{"formula": "IrFe3Sr4O12", "sg": "P4/m", "xc": "r2SCAN+U shifted to the HSE06 gap", "calculated optical absorption onset relative to Eg [eV]": 0.43, "lowest photon energy with direct absorption coefficient α_dir ≥ 10 μm⁻¹ [eV]": 1.76, "direct absorption coefficient at 589 nm [per μm]": 29, "photovoltaic efficiency limit of a 0.5 μm film from direct optical transitions [%]": 20.4}
{"formula": "BeHg3S4", "sg": "I-42m", "xc": "r2SCAN shifted to the HSE06 gap", "calculated optical absorption onset relative to Eg [eV]": 0.03, "lowest photon energy with direct absorption coefficient α_dir ≥ 10 μm⁻¹ [eV]": 2.72, "direct absorption coefficient at 589 nm [per μm]": 6.5, "photovoltaic efficiency limit of a 0.5 μm film from direct optical transitions [%]": 31.7}
{"formula": "C12H10Br2CdN4S2", "sg": "C2/c", "xc": "r2SCAN+rVV10 shifted to the HSE06 gap", "calculated optical absorption onset relative to Eg [eV]": 0.07, "lowest photon energy with direct absorption coefficient α_dir ≥ 10 μm⁻¹ [eV]": 4.27, "direct absorption coefficient at 589 nm [per μm]": 0.00, "photovoltaic efficiency limit of a 0.5 μm film from direct optical transitions [%]": 14.3}
{"formula": "CrSb2F12", "sg": "P-1", "xc": "r2SCAN+U+rVV10 shifted to the HSE06 gap", "calculated optical absorption onset relative to Eg [eV]": 0.19, "lowest photon energy with direct absorption coefficient α_dir ≥ 10 μm⁻¹ [eV]": 7.49, "direct absorption coefficient at 589 nm [per μm]": 0.00, "photovoltaic efficiency limit of a 0.5 μm film from direct optical transitions [%]": 6.1}
{"formula": "Ga2GeSe", "sg": "I-42d", "xc": "r2SCAN shifted to the HSE06 gap", "calculated optical absorption onset relative to Eg [eV]": 0.05, "lowest photon energy with direct absorption coefficient α_dir ≥ 10 μm⁻¹ [eV]": 2.18, "direct absorption coefficient at 589 nm [per μm]": 8.5, "photovoltaic efficiency limit of a 0.5 μm film from direct optical transitions [%]": 30.5}
{"formula": "RbTlS", "sg": "Pnma", "xc": "r2SCAN+rVV10 shifted to the HSE06 gap", "calculated optical absorption onset relative to Eg [eV]": 0.47, "lowest photon energy with direct absorption coefficient α_dir ≥ 10 μm⁻¹ [eV]": 3.35, "direct absorption coefficient at 589 nm [per μm]": 0.00, "photovoltaic efficiency limit of a 0.5 μm film from direct optical transitions [%]": 8.4}
{"formula": "AuAgBaS2", "sg": "Cmme", "xc": "r2SCAN shifted to the HSE06 gap", "calculated optical absorption onset relative to Eg [eV]": 0.73, "lowest photon energy with direct absorption coefficient α_dir ≥ 10 μm⁻¹ [eV]": 2.93, "direct absorption coefficient at 589 nm [per μm]": 0.77, "photovoltaic efficiency limit of a 0.5 μm film from direct optical transitions [%]": 19.6}
{"formula": "NaInTeSe", "sg": "Cc", "xc": "r2SCAN+rVV10 shifted to the HSE06 gap", "calculated optical absorption onset relative to Eg [eV]": 0.14, "lowest photon energy with direct absorption coefficient α_dir ≥ 10 μm⁻¹ [eV]": 3.05, "direct absorption coefficient at 589 nm [per μm]": 0.00, "photovoltaic efficiency limit of a 0.5 μm film from direct optical transitions [%]": 15.8}
{"formula": "ZrCrLiS4", "sg": "Imma", "xc": "r2SCAN shifted to the HSE06 gap", "calculated optical absorption onset relative to Eg [eV]": 0.05, "lowest photon energy with direct absorption coefficient α_dir ≥ 10 μm⁻¹ [eV]": 2.49, "direct absorption coefficient at 589 nm [per μm]": 3.0, "photovoltaic efficiency limit of a 0.5 μm film from direct optical transitions [%]": 22.8}
{"formula": "Ir2Ba3O9", "sg": "R-3c", "xc": "r2SCAN shifted to the HSE06 gap", "calculated optical absorption onset relative to Eg [eV]": 0.03, "lowest photon energy with direct absorption coefficient α_dir ≥ 10 μm⁻¹ [eV]": 2.46, "direct absorption coefficient at 589 nm [per μm]": 0.00, "photovoltaic efficiency limit of a 0.5 μm film from direct optical transitions [%]": 12.4}
{"formula": "AmK4O4", "sg": "C2/m", "xc": "r2SCAN shifted to the HSE06 gap", "calculated optical absorption onset relative to Eg [eV]": 0.00, "direct absorption coefficient at 589 nm [per μm]": 1.5, "photovoltaic efficiency limit of a 0.5 μm film from direct optical transitions [%]": 30.0}
{"formula": "SnCa3Sr3S8", "sg": "R-3m", "xc": "r2SCAN+rVV10 shifted to the HSE06 gap", "calculated optical absorption onset relative to Eg [eV]": 0.09, "lowest photon energy with direct absorption coefficient α_dir ≥ 10 μm⁻¹ [eV]": 3.58, "direct absorption coefficient at 589 nm [per μm]": 0.34, "photovoltaic efficiency limit of a 0.5 μm film from direct optical transitions [%]": 16.2}
{"formula": "VPbTlBr6", "sg": "P312", "xc": "r2SCAN+U+rVV10 shifted to the HSE06 gap", "calculated optical absorption onset relative to Eg [eV]": 0.05, "lowest photon energy with direct absorption coefficient α_dir ≥ 10 μm⁻¹ [eV]": 3.87, "direct absorption coefficient at 589 nm [per μm]": 0.00, "photovoltaic efficiency limit of a 0.5 μm film from direct optical transitions [%]": 18.9}
{"formula": "Y2Te3", "sg": "Fddd", "xc": "r2SCAN+rVV10 shifted to the HSE06 gap", "calculated optical absorption onset relative to Eg [eV]": 0.91, "lowest photon energy with direct absorption coefficient α_dir ≥ 10 μm⁻¹ [eV]": 2.34, "direct absorption coefficient at 589 nm [per μm]": 1.1, "photovoltaic efficiency limit of a 0.5 μm film from direct optical transitions [%]": 11.4}
{"formula": "NaSe2", "sg": "I-42d", "xc": "r2SCAN+rVV10 shifted to the HSE06 gap", "calculated optical absorption onset relative to Eg [eV]": 0.06, "lowest photon energy with direct absorption coefficient α_dir ≥ 10 μm⁻¹ [eV]": 2.23, "direct absorption coefficient at 589 nm [per μm]": 0.28, "photovoltaic efficiency limit of a 0.5 μm film from direct optical transitions [%]": 19.5}
{"formula": "LaNaPo2", "sg": "R-3m", "xc": "r2SCAN shifted to the HSE06 gap+SOC", "calculated optical absorption onset relative to Eg [eV]": 0.93, "lowest photon energy with direct absorption coefficient α_dir ≥ 10 μm⁻¹ [eV]": 2.08, "direct absorption coefficient at 589 nm [per μm]": 12, "photovoltaic efficiency limit of a 0.5 μm film from direct optical transitions [%]": 10.0}
{"formula": "YInTe2", "sg": "P3m1", "xc": "r2SCAN+rVV10 shifted to the HSE06 gap", "calculated optical absorption onset relative to Eg [eV]": 1.09, "lowest photon energy with direct absorption coefficient α_dir ≥ 10 μm⁻¹ [eV]": 2.28, "direct absorption coefficient at 589 nm [per μm]": 0.96, "photovoltaic efficiency limit of a 0.5 μm film from direct optical transitions [%]": 7.9}
{"formula": "InAlP2", "sg": "I-42d", "xc": "r2SCAN shifted to the HSE06 gap", "calculated optical absorption onset relative to Eg [eV]": 0.39, "lowest photon energy with direct absorption coefficient α_dir ≥ 10 μm⁻¹ [eV]": 3.38, "direct absorption coefficient at 589 nm [per μm]": 0.00, "photovoltaic efficiency limit of a 0.5 μm film from direct optical transitions [%]": 6.6}
{"formula": "TiNF", "sg": "Pmmn", "xc": "r2SCAN+rVV10 shifted to the HSE06 gap", "calculated optical absorption onset relative to Eg [eV]": 0.01, "lowest photon energy with direct absorption coefficient α_dir ≥ 10 μm⁻¹ [eV]": 3.06, "direct absorption coefficient at 589 nm [per μm]": 5.1, "photovoltaic efficiency limit of a 0.5 μm film from direct optical transitions [%]": 28.6}
{"formula": "BiAgNa2", "sg": "Cmcm", "xc": "r2SCAN+rVV10 shifted to the HSE06 gap", "calculated optical absorption onset relative to Eg [eV]": 0.32, "lowest photon energy with direct absorption coefficient α_dir ≥ 10 μm⁻¹ [eV]": 1.44, "direct absorption coefficient at 589 nm [per μm]": 49, "photovoltaic efficiency limit of a 0.5 μm film from direct optical transitions [%]": 21.4}
{"formula": "LuTeI", "sg": "P3m1", "xc": "r2SCAN+rVV10 shifted to the HSE06 gap", "calculated optical absorption onset relative to Eg [eV]": 0.75, "lowest photon energy with direct absorption coefficient α_dir ≥ 10 μm⁻¹ [eV]": 3.29, "direct absorption coefficient at 589 nm [per μm]": 0.00, "photovoltaic efficiency limit of a 0.5 μm film from direct optical transitions [%]": 1.7}
{"formula": "HgTeCl", "sg": "C2/m", "xc": "r2SCAN+rVV10 shifted to the HSE06 gap", "calculated optical absorption onset relative to Eg [eV]": 0.30, "lowest photon energy with direct absorption coefficient α_dir ≥ 10 μm⁻¹ [eV]": 2.30, "photovoltaic efficiency limit of a 0.5 μm film from direct optical transitions [%]": 23.4}
{"formula": "CuNaKP", "sg": "P2_1/m", "xc": "r2SCAN shifted to the HSE06 gap", "calculated optical absorption onset relative to Eg [eV]": 0.48, "lowest photon energy with direct absorption coefficient α_dir ≥ 10 μm⁻¹ [eV]": 2.10, "photovoltaic efficiency limit of a 0.5 μm film from direct optical transitions [%]": 16.3}
{"formula": "Ba2P7Br", "sg": "P2_1/m", "xc": "r2SCAN+rVV10 shifted to the HSE06 gap", "calculated optical absorption onset relative to Eg [eV]": 0.48, "lowest photon energy with direct absorption coefficient α_dir ≥ 10 μm⁻¹ [eV]": 2.88, "direct absorption coefficient at 589 nm [per μm]": 0.00, "photovoltaic efficiency limit of a 0.5 μm film from direct optical transitions [%]": 8.0}